Calculated properties

Calculations on tetragonal Cs3MnBr5 (cesium manganese bromide) (space group I4/mcm, No. 140) with r²SCAN+SOC yield a magnetocrystalline anisotropy constant of -0.019 MJ/m³, a MCA energy of -0.042 meV per magnetic atom and a spin-only magnetisation of 0.17 T.
Calculations on monoclinic B2F8V (space group C2/c, No. 15) with r²SCAN+SOC yield a magnetocrystalline anisotropy constant of 0.011 MJ/m³, a MCA energy of 0.011 meV per magnetic atom and a spin-only magnetisation of 0.23 T.